Simulation summary

At the r2SCAN meta-GGA level, Co2FeNi3Pt3 (space group No. 5) shows a total spin moment per formula unit of 10.30 μB.

According to r2SCAN meta-GGA, Al8Ca3Li (space group No. 115) has a magnetic moment of 0.00 μB/formula unit.

At the r²SCAN+rVV10 level, CCl2Nb2 (space group No. 164) shows a net moment of 0.00 μB/formula unit.

At the r2SCAN meta-GGA level, RbAu3In4 (space group P4/mmm) shows a magnetic moment per formula unit of 0.00 μB.

According to r2SCAN meta-GGA, Sc3Se4 (space group No. 221) has a net magnetic moment of 0.00 μB per formula unit.

According to r2SCAN meta-GGA, EuSi2Zn2 (space group No. 139) has a magnetic moment of 6.93 μB/formula unit.

According to r²SCAN+rVV10, Ba2Cl2Se (space group No. 164) has a magnetic moment of 0.00 μB per formula unit.

According to r²SCAN+rVV10, BaCaF6 (space group No. 10) has a magnetic moment per formula unit of 0.00 μB.